First-principles data

Au1 K1 Sb1 (P6_3/mmc) was studied in r²SCAN, where its density equals 6.19 g cm⁻³, its energy relative to the most stable decomposition products equals 37 meV/atom, its E_coh equals 2.72 eV atom⁻¹ and its DOS at the Fermi level equals 0.56 per eV per atom.

Within r2SCAN+rVV10, Ag1 Lu1 Se2 (P3m1) is found to have a density of 7.31 g cm⁻³, an energy relative to the most stable decomposition products of 28 meV/atom and an E_coh of 4.62 eV atom⁻¹. When Ag1 Lu1 Se2 (orthorhombic, AgErSe2 type, P212121) is measured, the density is 7.64 g/cm³ (X-ray density).

rhombohedral bismuth ferrite was studied in GGA-PBE, where its density equals 8.12 g cm⁻³, its energy relative to the most stable decomposition products equals 22 meV/atom and its E_coh equals 4.58 eV atom⁻¹. Experiment gives it a density of 8.33 g/cm³ (rhombohedral R3c, powder, X-ray density, XRD Rietveld).

Within r²SCAN, Ni1 O6 Rh1 Sr2 (P2_1/c) is found to have a density of 6.06 g cm⁻³, an energy relative to the most stable decomposition products of 53 meV/atom and an E_coh of 4.91 eV atom⁻¹.

Within r²SCAN, Sr3MoO6 (P21/c) is found to have a density of 5.14 g cm⁻³, an energy relative to the most stable decomposition products of 13 meV/atom and an E_coh of 5.67 eV atom⁻¹.

Within GGA-PBE, V1 Zn1 (Pm-3m) is found to have a density of 6.84 g cm⁻³, an energy relative to the most stable decomposition products of 233 meV/atom, an E_coh of 3.06 eV atom⁻¹ and a DOS at the Fermi level of 1.36 per eV per atom.

Within r2SCAN+rVV10, Li3ScBr6 (lithium scandium bromide) (C2) is found to have a density of 3.74 g cm⁻³, an energy relative to the most stable decomposition products of 3 meV/atom and an E_coh of 3.62 eV atom⁻¹.

MnNiBe2 (P4/mmm) was studied in r2SCAN+rVV10, where its density equals 5.69 g cm⁻³, its E_coh equals 4.31 eV atom⁻¹ and its DOS at the Fermi level equals 0.348 per eV per atom.

F7 Rb1 Sc2 (I4/mmm) was studied in r2SCAN+rVV10, where its density equals 3.90 g cm⁻³, its energy relative to the most stable decomposition products equals 100 meV/atom and its E_coh equals 5.55 eV atom⁻¹.

Within r2SCAN+U, Fe1 Mg1 Ni1 O4 (Imma) is found to have a density of 4.64 g cm⁻³ and a DOS at the Fermi level of 0.198 per eV per atom.

Within r2SCAN+rVV10, Ac1 Al1 F6 (R-3m) is found to have a density of 6.32 g cm⁻³, an energy relative to the most stable decomposition products of -6 meV/atom and an E_coh of 5.89 eV atom⁻¹.

Within r²SCAN, NaSrAs (P-62m) is found to have a density of 3.80 g cm⁻³, an energy relative to the most stable decomposition products of -74 meV/atom and an E_coh of 2.98 eV atom⁻¹.